hexagonal Ba3IrC3N3 (space group P6_3/m, #176), (0001) surface plane, film thickness 11.4 Å by hybrid DFT (HSE06) => computed minimum direct band gap 0.762 eV
tetragonal In5Ga2Sb7 (space group I-4m2, #119), Bi_Sb (site 3 of 4), 1 of 14 replaced by DFT (LDA) => substitution energy 0.29 eV
HgTlAsSe (space group R3m) by DFT (LDA) => atomic volume 29.2 Å³ per atom
InB3Sb2As2 (space group Amm2) by hybrid DFT (HSE06) (remark: without LO-TO splitting) => top zone-centre optical mode 626 cm-1
orthorhombic SiO2 (space group C222_1, #20) by hybrid DFT (HSE06) => electronic part of the relative permittivity (εel) 2.12, n 1.46, Δn 0.002, sub-bandgap reflectance 0.035, electronic polarisability 2.90 Å³ per formula unit [experimental value: size of the birefringence 0.003 (α-tridymite, at 589 nm); SiO2 (amorphous): electronic permittivity 2.15 (high-frequency dielectric constant); SiO2 (amorphous, fused silica glass): refractive index 1.458 (at 589 nm)]
ZrTiNi2Si2 (space group R3m) by DFT-PBEsol (remark: without LO-TO splitting) => top zone-centre optical mode 359 cm-1
monoclinic Nb6C5 (space group C2/m) by DFT (r2SCAN) => max. phonon frequency 696 cm-1, average phonon frequency 383 cm-1, first-moment Debye temperature 735 K, largest gap in the phonon spectrum 217 cm-1, zero-point energy (ZPE) 71.2 meV per atom, constant-volume specific heat capacity at 298 K 0.328 kJ/(kg K)
AgCuO2 (space group C2/m), S on O's site, in equilibrium with the phases into which the crystal would decompose by r2SCAN with HSE06 band edges => defect formation energy E^f for a mid-gap Fermi level 6.34 eV
trigonal Al6PAs3Sb2 (space group P3m1, #156), neutral Vac_Al (site 6 of 6), calculated in a cell of 48 atoms by RS-DDH => computed widest DOS gap near the Fermi level EF 0.333 eV, computed energy of the lowest unoccupied state relative to the highest occupied state 0.000 eV
monoclinic SrLa2Nb2WO12 (space group P2_1/c, #14) by hybrid DFT (HSE06) => computed band gap Eg 5.35 eV
monoclinic AgSn2As3 (space group Cc, #9), temp. 600 K by r2SCAN+rVV10 => median mean free path (MFP) of heat-conducting phonons 45 nm, κ-weighted median phonon speed 1.8 km/s, median lifetime of heat-carrying phonons 21 ps
rhombohedral RbTmO2 (space group R-3m, #166), Cl_O by r2SCAN with HSE06 band edges (remark: further charges may be stable; 4f levels left out) => donor ionization energy (+1/0) 0.04 eV
monoclinic CsPd(SO4)2 (space group C2/m, #12) by hybrid DFT (HSE06) => computed band gap Eg 2.16 eV
CoCu (space group P3m1) by DFT (r2SCAN) => formation enthalpy 0.04 eV per atom
orthorhombic MnGa2AsO8 (space group Cmmm, #65) by r2SCAN+U => Bader volume averaged over Mn sites 6.7 Å^3, Bader volume averaged over Ga sites 6.7 Å^3, Bader volume averaged over As sites 5.9 Å^3, Bader volume averaged over O sites 11.2 Å^3
monoclinic Li2P2S6 (space group C2/m, #12) by r2SCAN shifted to the HSE06 gap => nb(589 nm) 2.18, index of refraction at 589 nm almost perpendicular to the ab-plane 2.35, refractive index for 589 nm light polarised at an angle of 10° to the a-axis 2.45
KCeCuTe3 (space group Cmcm) by r2SCAN+rVV10 => shortest Cu–Te bond length 2.61 Å, shortest Ce–Te bond length 3.05 Å, shortest K–Te bond length 3.49 Å
Al2PSb (space group Pmn21) by DFT (r2SCAN) => lowest ω_opt(Γ) (< 0 if imaginary) 50.17 cm-1, average lattice thermal conductivity at 300 K 31.39 W/(m·K), average lattice thermal conductivity of the isotopically pure crystal at 300 K 31.97 W/(m·K)
triclinic Bi7Nb3O18 (space group P1, #1) by DFT (r2SCAN) => m*_DOS (electrons) 4.5 m0, effective density of states for electrons at T = 300 K 2.4e+20 cm⁻³, energy offset of the second conduction band from the first 0.29 eV, hole mass 7.6 m0, hole density-of-states effective mass 6.2 m0, effective DOS Nv (T = 300 K) 3.9e+20 cm⁻³
tetragonal Nb2NiRuSn2 (space group I-42d, #122), mobile electrons by r2SCAN + SOC (remark: The undoped crystal's own electrons and holes change the coefficient by 10 μV/K or more up to 10¹⁹ per cm³ at 600 K and up to 10²⁰ at 900 K, and the second set's often at heavier doping and lower temperature too. Those values hang on the gap, and on giving electrons and holes the same relaxation time. HSE06 gives these bands a gap of 0.58 eV) => S at carrier concentration 1e+18 cm⁻³ and T = 600 K -108 μV/K, S at carrier concentration 1e+19 cm⁻³ and T = 600 K -378 μV/K, S at carrier concentration 1e+20 cm⁻³ and T = 600 K -230 μV/K, S at carrier concentration 1e+21 cm⁻³ and T = 600 K -86 μV/K
monoclinic KFe2Mo2O10H3 (space group C2/m, #12) by hybrid DFT (HSE06) => computed band gap Eg 2.72 eV
cubic VMnRuRh (space group F-43m, #216) by DFT (r2SCAN) => number of 3d electrons per vanadium atom in filled states 3.7, centroid of the occupied V 3d PDOS (EF = 0) -2.63 eV, number of 3d electrons per manganese atom in filled states 5.5, centroid of the occupied Mn 3d PDOS (EF = 0) -2.95 eV, number of 4d electrons per ruthenium atom in filled states 7.4, centroid of the occupied Ru 4d PDOS (EF = 0) -2.89 eV
monoclinic LaY2ScBi4 (space group P2/m, #10) by r2SCAN+rVV10 => (ρλ)_max (worst transport axis) 97.6 ×10⁻¹⁶ Ω m²
melt-quenched amorphous Sn0.15Ge0.35As0.15Te0.35 by r2SCAN+rVV10 (remark: a learned potential made the glass) => cv (harmonic, 500 K) 0.248 kJ/(kg K), cv (harmonic, 600 K) 0.249 kJ/(kg K)
orthorhombic Si2N2O, migration of the Li interstitial, q = +1 by CCSD(T) embedded in RPA+ (remark: this method missed its lab check) => activation energy for migration along [0 0 1] 0.18 eV
Ir3Pb electrode on amorphous Al2O3 by r2SCAN with HSE06 band edges (remark: a learned potential made the glass; doubtful) => p-type Schottky barrier 3.911 eV
tetragonal Ni2RhPt (space group I-4m2, #119) by DFT (r2SCAN) => C11 308 GPa, C12 208 GPa, C13 185 GPa, C33 353 GPa, C44 126 GPa, C66 148 GPa
trigonal Ni2PdTe6 (space group P-31m, #162) by r2SCAN+rVV10 => density of electronic states at εF 0.46 per eV per atom
orthorhombic Na2NiO2 (space group Cmc2_1, #36), temp. 600 K by r2SCAN+U => lattice component of thermal conductivity (κl) 4.6 W/(m·K), κ_lat without phonon-isotope scattering 4.7 W/(m·K), κph with boundary scattering for 100 nm grains 4.2 W/(m·K), phonon thermal diffusivity 1.4 mm²/s, CV per unit volume 3.37 MJ/(m³ K), heat-capacity-weighted relative anharmonic linewidth (% of phonon frequency) 4.8
CuHfF6 (space group Fm-3m) by DFT (r2SCAN) => atomisation energy per atom including spin-orbit effects 5.08 eV per atom
TiRu4Ga3 (space group I4/mmm) by DFT (r2SCAN) => average partial charge on titanium by Bader partitioning 1.49 e, average partial charge on ruthenium by Bader partitioning -0.71 e, average partial charge on gallium by Bader partitioning 0.44 e
hexagonal SrLaIn (space group P6_3/mmc, #194) by DFT (r2SCAN) => La quadrupolar coupling magnitude 19.2 MHz, highest ν_NQR(La) 4.11 MHz, Vzz(In) 1.94 ×10²¹ V/m², electric field gradient asymmetry η at the indium nucleus 0.00, In quadrupolar coupling magnitude 36.3 MHz, highest ν_NQR(In) 6.04 MHz